Compound, Symmetry, Theory, Result
Sr2BN2F, "Pnma, no. 62", r²SCAN, magnetic moment per atom 0.00 μB/atom
KCdP, "P4/nmm, no. 129", GGA-PBEsol, me* 0.11 m₀